DFT results

Q: What does HSE06 hybrid DFT give for Li on Mg's site in MgCd4Se5 [I-4] (remark: further charges may be stable)?
A: The (+1/−1) defect level above the top of the valence band is 0.32 eV and the (+1/−1) defect level below the bottom of the conduction band is 1.62 eV.